Calculated properties

Li₃Co₄Ni₃Ga₈ (space group Cmmm, #65) was studied in r2SCAN, where its modulus of elasticity in shear equals 56 GPa and its Young's modulus E equals 144 GPa. Within r2SCAN+rVV10, BaSrZn₃ (space group Cmcm, #63) is found to have a modulus of elasticity in shear of 10.4 GPa, a Young's modulus E of 26.8 GPa, a ν of 0.29, a volumetric mass density of 4.79 g/cm^3, a bulk modulus of elasticity of 19.2 GPa and a universal anisotropy factor A_U of 1.1. K3SbTe3 (space group P213) was studied in r2SCAN, where its modulus of elasticity in shear equals 7 GPa and its Young's modulus E equals 17 GPa. Within r2SCAN+U, BaCu2O4 (space group Fmmm) is found to have a modulus of elasticity in shear of 29 GPa and a Young's modulus E of 76 GPa. Y₅Pd₂Te₂ (space group Cmcm, #63) was studied in r2SCAN, where its modulus of elasticity in shear equals 27 GPa and its Young's modulus E equals 70 GPa. Sr2In2Ga (space group C2/m) was studied in r2SCAN, where its modulus of elasticity in shear equals 23.2 GPa, its Young's modulus E equals 57.5 GPa, its ν equals 0.24, its volumetric mass density equals 5.20 g/cm^3, its bulk modulus of elasticity equals 36.7 GPa and its universal anisotropy factor A_U equals 0.70. Hg₄Zn₃BeSe₈ (space group P1, #1) was studied in r2SCAN+rVV10, where its modulus of elasticity in shear equals 21 GPa and its Young's modulus E equals 58 GPa. Within r2SCAN, CaNi₄P₂ (space group P4₂/mnm, #136) is found to have a modulus of elasticity in shear of 81 GPa and a Young's modulus E of 209 GPa.